DFT results

crystal, symmetry, system, theory, remark, formation energy with Fermi level at valence band top (charge +2) [eV], formation energy with Fermi level at valence band top (charge +1) [eV], formation energy with Fermi level at valence band top (charge 0) [eV]
Lu2BaO4, "Pnma, orthorhombic", "Vac_O defect, 4c site (0.07, 0.25, 0.57), most favorable growth conditions for this defect", r2SCAN with HSE06 band edges, further charges may be stable, -5.68, -2.73, 1.32